Computed values

Crystal  Space group  Functional  Result
MgLi2GeO4  Pmn2_1  r²SCAN  vibrational free energy F_vib at T = 50 K 79 meV atom⁻¹; vibrational free energy F_vib at T = 100 K 78 meV atom⁻¹; vibrational free energy F_vib at T = 200 K 72 meV atom⁻¹; vibrational free energy F_vib at T = 298 K 61 meV atom⁻¹; vibrational free energy F_vib at T = 600 K -9 meV atom⁻¹; vibrational free energy F_vib at T = 1000 K -156 meV atom⁻¹
HfSi26C27  F-43m  r²SCANh  calculated E_gap with SO coupling 2.32 eV; ρ 3.62 g/cc; energy relative to competing phases 65 meV atom⁻¹